| Crystal | Space group | System | Theory | Remark | Result |
|---|---|---|---|---|---|
| Hg3ZnSTe3 | R3m | - | mBJ | - | hole mass (harmonic mean over directions) 0.223 m_e |
| WInO4 | P-3m1 | -3% biaxial strain in the (10-10) plane | DFT (PBEsol) | doubtful | hole mass (harmonic mean over directions) 2.250 m_e |
| NaYSn₂O₆ | No. 123 | fixed NaLaSn₂O₆ cell | r2SCAN meta-GGA | - | hole mass (harmonic mean over directions) 1.690 m_e |
| NaLiGeTeO₆ | No. 146 | -1% biaxial strain parallel to (0001) | HSE06 hybrid DFT | doubtful | hole mass (harmonic mean over directions) 4.858 m_e |
| Hf₅S₇Se₃ | No. 8 | two-dimensional structure, 2-layer | rVV10 | - | hole mass (harmonic mean over directions) 0.242 m_e |
| Pb₂SnZnS₄ | No. 6 | under 8 GPa | MS0 | - | hole mass (harmonic mean over directions) 0.385 m_e |
| Sr₃ZnN₂O | No. 123 | - | vdW-DF3-opt1 | - | hole mass (harmonic mean over directions) 0.643 m_e |
| Ga₅P₃As₂ | No. 5 | -2% biaxial strain parallel to (010) | rSCAN | - | hole mass (harmonic mean over directions) 0.200 m_e |
| C₈H₄Cl₂N₂ | No. 15 | - | rVV10 | doubtful | hole mass (harmonic mean over directions) 1.847 m_e |
| CH₄N₂Te | No. 62 | - | rVV10 | doubtful | hole mass (harmonic mean over directions) 1.617 m_e |
| w-aluminum nitride | - | +4.5% shear, axes [1-100] and [11-20] | HSE06 hybrid DFT | doubtful: the result may have an error that comes from the set-up or the analysis | hole mass (harmonic mean over directions) 0.696 m_e |
| CsCuCdSe2 | Cmme | - | r2SCAN meta-GGA | - | hole mass (harmonic mean over directions) 1.227 m_e |
| Mg₂Pb₅S₅Se₂ | No. 8 | - | TASK | - | hole mass (harmonic mean over directions) 0.297 m_e; median energy of the optical transitions 4.625 eV |
| Ga₄Al₄Te₃SeS₄ | No. 156 | - | HSE06+D3 | doubtful | hole mass (harmonic mean over directions) 0.283 m_e |
| SrGeSn₂O₆ | No. 44 | - | r2SCAN meta-GGA | doubtful: this method may have relaxed the cell to another structure than the given one | hole mass (harmonic mean over directions) 1.790 m_e |
| LaInAl₂O₆ | No. 155 | - | r2SCAN meta-GGA | doubtful | hole mass (harmonic mean over directions) 1.749 m_e |
| Mg₂HgSSe₂ | No. 156 | - | N12 | - | hole mass (harmonic mean over directions) 0.279 m_e; shear modulus (Hill average) 17.00 GPa; Young's modulus (Hill average) 45.84 GPa; elastic constant C11 79.04 GPa; elastic constant C12 38.76 GPa |
| GeClBr | No. 12 | - | GAM | doubtful | hole mass (harmonic mean over directions) 2.050 m_e |
| Mg3SnSi2O8 | C2/m | - | r2SCAN meta-GGA | - | hole mass (harmonic mean over directions) 2.409 m_e |
| Y4GeO8 | C2/m | - | DFT-LDA | doubtful | hole mass (harmonic mean over directions) 8.961 m_e |
| Li₅VO₅ | No. 12 | - | vdW-DF-cx | doubtful | hole mass (harmonic mean over directions) 1.515 m_e |
| Ag₂WTe₄ | No. 121 | - | SCAN | - | hole mass (harmonic mean over directions) 0.470 m_e |
| Tl₂CdGeO₄ | No. 82 | - | rMGGAC | - | hole mass (harmonic mean over directions) 1.172 m_e |
| Rb₂CdF₂Br₂ | No. 139 | - | HSE06 hybrid DFT | doubtful | hole mass (harmonic mean over directions) 2.105 m_e |
| Ba₂SrH₃O₃Br₃ | No. 146 | - | r2SCAN+D4 | - | hole mass (harmonic mean over directions) 1.384 m_e; highest zone-centre vibration of the computed cell 3736 cm⁻¹; energy of mixing from SrHOBr and BaHOBr in the P3m1 structure -2.521 meV/atom |
| C₈O₄Se₂ | No. 58 | - | r2SCAN+D3(BJ) | - | hole mass (harmonic mean over directions) 1.046 m_e |
| FeNb₂S₆ | No. 8 | uniaxial strain ∥ [010]: +1.6% | r2SCAN+rVV10 | doubtful | hole mass (harmonic mean over directions) 2.223 m_e |
| LiBiSSe | No. 160 | - | DFT (PBEsol) | doubtful: two programs disagree under PBEsol | hole mass (harmonic mean over directions) 1.041 m_e |
| lead orthogermanate | No. 62 | - | DFT (PBEsol) | - | hole mass (harmonic mean over directions) 1.320 m_e |
| magnesium cyanamide | No. 166 | uniaxial strain ∥ [0001]: -1% | TM | - | hole mass (harmonic mean over directions) 1.155 m_e; energy relative to the unstrained cell 1.286 meV/atom; uniaxial stress, positive in tension -3.681 GPa |